DFT results

formula, symmetry, case, theory, remark, result
Ti2CuAl3, "R-3m, No. 166", "ε_biax = +2.25% in the (11-20) plane, all other strains zero", HSE06, -, "density of states within about 0.2 eV of the Fermi level 0.241 states/eV per atom; spin polarisation near the Fermi level -60.59 %; largest spin moment on one atom 0.887 μB; energy relative to the unstrained cell 14.20 meV/atom; mean in-plane stress, positive in tension 6.296 GPa"
Ag2Pd3Sn2, "R3m, No. 160", -, HSE06, -, density of states within about 0.2 eV of the Fermi level 0.258 states/eV per atom
Hf2V3Rh, "R-3m, No. 166", under biaxial strain of +1% in the (0001) plane, HSE06, -, "density of states within about 0.2 eV of the Fermi level 0.268 states/eV per atom; energy relative to the unstrained cell 2.614 meV/atom; mean in-plane stress, positive in tension 2.643 GPa"
TiSeTe, "P-3m1, No. 164", -, r²SCAN+rVV10, -, density of states within about 0.2 eV of the Fermi level 0.338 states/eV per atom
LiO3 (lithium ozonide), "Imm2, No. 44", applied [010]–[100] shear of +1.2%, PBEsol, -, density of states within about 0.2 eV of the Fermi level 0.189 states/eV per atom; mean Fermi velocity 3.525 10⁵ m/s; energy relative to the unstrained cell 0.128 meV/atom; shear stress 0.368 GPa
PtPd2, "Cmcm, No. 63", [001] axis strained uniaxially by -1.5%, rev-vdW-DF2, -, "density of states within about 0.2 eV of the Fermi level 1.957 states/eV per atom; energy relative to the unstrained cell 0.866 meV/atom; uniaxial stress, positive in tension -1.396 GPa"
TbRu2B2, I4/mmm, -, PBEsol, -, density of states within about 0.2 eV of the Fermi level 1.657 states/eV per atom; spin polarisation near the Fermi level -65.62 %; shear modulus (Hill average) 61.53 GPa; Young's modulus (Hill average) 145.6 GPa; elastic constant C11 180.4 GPa; elastic constant C12 14.07 GPa
ordered Ta0.75Nb0.25N, "Imm2, No. 44", under biaxial strain of +0.5% in the (010) plane, r2SCAN, -, "density of states within about 0.2 eV of the Fermi level 0.033 states/eV per atom; energy relative to the unstrained cell 1.435 meV/atom; mean in-plane stress, positive in tension 4.043 GPa"
Hf2Co4Ga3, "C2/m, No. 12", -, PBEsol, -, density of states within about 0.2 eV of the Fermi level 0.499 states/eV per atom; spin polarisation near the Fermi level 43.28 %; largest spin moment on one atom 0.478 μB
BaPt3Ga2, P6/mmm, -, PBEsol, doubtful, density of states within about 0.2 eV of the Fermi level 0.278 states/eV per atom
ScAlGe, Cmcm, -, mBEEF, -, density of states within about 0.2 eV of the Fermi level 0.294 states/eV per atom
V2Ir3In, "P4/mmm, No. 123", -, WC, -, density of states within about 0.2 eV of the Fermi level 0.972 states/eV per atom
TiTeSe2, "Pm, No. 6", [100] axis strained uniaxially by +1.2%, HSE06+D3(BJ), "doubtful: the average over energy may be far from the value at the Fermi level itself, and can even change the other way", density of states within about 0.2 eV of the Fermi level 0.099 states/eV per atom
CsNbCl3, "P63/mmc, No. 194", lattice fixed to that of CsVCl3, PBEsol, "doubtful: the k-mesh, or the interpolation on it, may be too coarse", density of states within about 0.2 eV of the Fermi level 0.607 states/eV per atom
NbWSSe3, "P3m1, No. 156", -, HSE06+D3(BJ), -, density of states within about 0.2 eV of the Fermi level 0.336 states/eV per atom
W2Ir3Zn, "P4/mmm, No. 123", -, HLE17, -, density of states within about 0.2 eV of the Fermi level 0.502 states/eV per atom
ZrZnAl2, "P4/mmm, No. 123", -, optB88-vdW, -, density of states within about 0.2 eV of the Fermi level 0.247 states/eV per atom; mean Fermi velocity 8.191 10⁵ m/s
NbRuRhPt, "Pmmm, No. 47", lattice fixed to that of MoRuRhPt, HSE06, -, density of states within about 0.2 eV of the Fermi level 0.310 states/eV per atom; mean Fermi velocity 7.291 10⁵ m/s
Ru2PtNi, "Cmmm, No. 65", under biaxial strain of +1.6% in the (100) plane, HSE06, -, "density of states within about 0.2 eV of the Fermi level 0.929 states/eV per atom; mean Fermi velocity 5.264 10⁵ m/s; energy relative to the unstrained cell 10.02 meV/atom; mean in-plane stress, positive in tension 6.976 GPa"
Zr3ScAg4, "I4mm, No. 107", -, r²SCAN+SOC, -, density of states within about 0.2 eV of the Fermi level 0.604 states/eV per atom
NiAgAl3, "Cm, No. 8", lattice fixed to that of NiAgIr3, LDA, -, density of states within about 0.2 eV of the Fermi level 0.401 states/eV per atom
Pd5Al, "P4/mmm, No. 123", -, r2SCAN, -, "density of states within about 0.2 eV of the Fermi level 1.095 states/eV per atom; Drude plasma energy (mean over directions) 5.399 eV; Drude plasma energy (in the basal plane) 5.731 eV; Drude plasma energy (along c) 4.662 eV; resistivity times mean free path, ρλ (mean over directions) 8.297 10⁻¹⁶ Ω m²; resistivity times mean free path, ρλ (in the basal plane) 7.062 10⁻¹⁶ Ω m²"
TiNbVBi, "I4/mmm, No. 139", under biaxial strain of +0.5% in the (100) plane, r2SCAN, -, "density of states within about 0.2 eV of the Fermi level 0.709 states/eV per atom; energy relative to the unstrained cell 0.612 meV/atom; mean in-plane stress, positive in tension 1.152 GPa"
Zn2Sn2AsBiSb2, "C2, No. 5", -, LDA, -, density of states within about 0.2 eV of the Fermi level 0.028 states/eV per atom